First-principles data

smithsonite (zinc(II) carbonate) in R-3c, #167, point defect Eu<sub>Zn</sub> / r²SCAN with HSE06 band edges / no. of unpaired electrons for defect charge +1: 6 / no. of unpaired electrons for defect charge 0: 7